tantalum disilicide (space group Cmcm, orthorhombic)
functional: rev-vdW-DF2
conventional cell volume (12 atoms): 182.4 Å³

Ga₂Hg₂Cu₂TeS₅ (space group P1, triclinic)
functional: PET-OMAD-S (machine-learned potential)
conventional cell volume: 260.6 Å³
number of atoms in the cell: 12